Simulation summary

| compound | symmetry | theory | result |
|---|---|---|---|
| ZnGa<sub>2</sub>GeP<sub>4</sub> | I-42m, #121 | DFT-r2SCAN | bulk modulus 86 GPa |
| Ag<sub>5</sub>CuCl<sub>8</sub> | I-4, #82 | r2SCAN+U+rVV10 | field gradient Vzz (Cu) -12.4 ×10²¹ V/m²; field gradient's asymmetry (Cu) 0.00; quadrupole coupling size (Cu) 66.0 MHz; highest NQR line (Cu) 33.0 MHz |
| MgRuRhGe | F-43m, #216 | DFT-r2SCAN | shear modulus 98.7 GPa; Young's modulus 253 GPa; Poisson ratio 0.28; density 9.07 g/cm³; hydrostatic bulk modulus 192 GPa; universal anisotropy index 0.02 |
| Hf32CuC28S8 | P-3m1 | DFT-r2SCAN | energy of formation -1.17 eV per atom |